Computed values

scandium platinum selenide Sc$_{7}$Pt$_{2}$Se$_{2}$ (Imm2) by DFT-r2SCAN → states at the Fermi level 0.72 per eV per atom